Calculated properties

compound	symmetry	method	wavelength (dip in reflectance) [nm]	reflectance (dip in reflectance) [%]
La4RhSe3	Cmmm	r2SCAN+rVV10	550	25